First-principles data

Cu2O5Sr2 (Pbam) (300 K) was studied in r2SCAN meta-GGA, where its lattice thermal conductivity within one 100 nm grain (a) equals 2.3 W/(m K), its lattice thermal conductivity within one 100 nm grain (b) equals 2.1 W/(m K) and its lattice thermal conductivity within one 100 nm grain (c) equals 3.0 W/(m K).

FePd2Pt2Rh (Pmc2_1) was studied in r2SCAN meta-GGA, where its electrons per atom (filled shells, Fe 3d) equals 6.4, its band centre from the Fermi level (filled shells, Fe 3d) equals -3.96 eV, its electrons per atom (filled shells, Rh 4d) equals 8.3, its band centre from the Fermi level (filled shells, Rh 4d) equals -2.72 eV, its electrons per atom (filled shells, Pd 4d) equals 9.3 and its band centre from the Fermi level (filled shells, Pd 4d) equals -2.91 eV.